Task: estimate the r²SCAN result for Al2Cu9Zr3 (Immm, no. 71).
Answer: plasma frequency 3.44 eV, rms Fermi velocity 3.20 ×10⁵ m/s, resistivity times mean free path 15.0 ×10⁻¹⁶ Ω m², lowest plasma frequency 2.95 eV, highest plasma frequency 3.98 eV and resistivity times mean free path along best axis 12.1 ×10⁻¹⁶ Ω m²

Q: What does r²SCAN give for C2GaTi4Zn (P-6m2, no. 187)?
A: The plasma frequency is 4.04 eV, the rms Fermi velocity is 4.47 ×10⁵ m/s, the resistivity times mean free path is 14.2 ×10⁻¹⁶ Ω m², the lowest plasma frequency is 1.69 eV, the highest plasma frequency is 4.80 eV and the resistivity times mean free path along best axis is 10.3 ×10⁻¹⁶ Ω m².

Task: estimate the r²SCAN result for Ag5La2Zn5 (Pmmm, no. 47).
Answer: plasma frequency 4.34 eV, rms Fermi velocity 5.25 ×10⁵ m/s, resistivity times mean free path 14.7 ×10⁻¹⁶ Ω m², lowest plasma frequency 3.35 eV, highest plasma frequency 5.78 eV and resistivity times mean free path along best axis 8.77 ×10⁻¹⁶ Ω m²

Task: estimate the r²SCAN+U result for Am2O4Ti (I4/mmm, no. 139).
Answer: plasma frequency 0.60 eV, rms Fermi velocity 1.06 ×10⁵ m/s, resistivity times mean free path 175 ×10⁻¹⁶ Ω m², lowest plasma frequency 0.58 eV, highest plasma frequency 0.61 eV and resistivity times mean free path along best axis 171 ×10⁻¹⁶ Ω m²

Task: estimate the r²SCAN result for BaMg2Zn2 (I4/mmm, no. 139).
Answer: plasma frequency 5.40 eV, rms Fermi velocity 6.56 ×10⁵ m/s, resistivity times mean free path 12.0 ×10⁻¹⁶ Ω m², lowest plasma frequency 5.11 eV, highest plasma frequency 5.54 eV and resistivity times mean free path along best axis 10.8 ×10⁻¹⁶ Ω m²

Task: estimate the r²SCAN result for LaPd6Te2 (I4mm, no. 107).
Answer: plasma frequency 3.03 eV, rms Fermi velocity 4.28 ×10⁵ m/s, resistivity times mean free path 24.4 ×10⁻¹⁶ Ω m², lowest plasma frequency 2.55 eV, highest plasma frequency 3.24 eV and resistivity times mean free path along best axis 21.0 ×10⁻¹⁶ Ω m²

Q: What does r²SCAN give for AuMn2Pd (Pmmm, no. 47)?
A: The plasma frequency is 5.16 eV, the rms Fermi velocity is 7.03 ×10⁵ m/s, the resistivity times mean free path is 13.8 ×10⁻¹⁶ Ω m², the lowest plasma frequency is 4.15 eV, the highest plasma frequency is 5.61 eV and the resistivity times mean free path along best axis is 11.7 ×10⁻¹⁶ Ω m².

Q: What does r²SCAN give for Co2Ga4Ni (I4/mmm, no. 139)?
A: The plasma frequency is 4.20 eV, the rms Fermi velocity is 4.50 ×10⁵ m/s, the resistivity times mean free path is 13.7 ×10⁻¹⁶ Ω m², the lowest plasma frequency is 4.14 eV, the highest plasma frequency is 4.23 eV and the resistivity times mean free path along best axis is 13.1 ×10⁻¹⁶ Ω m².

Task: estimate the r²SCAN result for Fe3Pt (Fm-3m, no. 225).
Answer: plasma frequency 6.25 eV, rms Fermi velocity 5.70 ×10⁵ m/s, resistivity times mean free path 9.96 ×10⁻¹⁶ Ω m² and spin polarisation of current 77 %

Task: estimate the r²SCAN result for Ga3Ir4Zr (P4/mmm, no. 123).
Answer: plasma frequency 5.32 eV, rms Fermi velocity 7.43 ×10⁵ m/s, resistivity times mean free path 13.5 ×10⁻¹⁶ Ω m², lowest plasma frequency 4.20 eV, highest plasma frequency 7.04 eV and resistivity times mean free path along best axis 7.82 ×10⁻¹⁶ Ω m²

Q: What does r²SCAN give for Hf2Ni3Zn2 (R-3m)?
A: The plasma frequency is 3.20 eV, the rms Fermi velocity is 3.67 ×10⁵ m/s, the resistivity times mean free path is 19.0 ×10⁻¹⁶ Ω m², the lowest plasma frequency is 2.90 eV, the highest plasma frequency is 3.74 eV and the resistivity times mean free path along best axis is 13.2 ×10⁻¹⁶ Ω m².

Q: What does r²SCAN give for Y2Sc3Pt2 (C2/m)?
A: The plasma frequency is 2.15 eV, the rms Fermi velocity is 2.05 ×10⁵ m/s, the resistivity times mean free path is 24.6 ×10⁻¹⁶ Ω m², the lowest plasma frequency is 1.52 eV, the highest plasma frequency is 2.90 eV and the resistivity times mean free path along best axis is 14.2 ×10⁻¹⁶ Ω m².